AlOCl (aluminum oxychloride) (space group Pca2_1, #29)
functional: derived from G0W0 from r²SCAN
calculated band gap by G0W0: 7.66 eV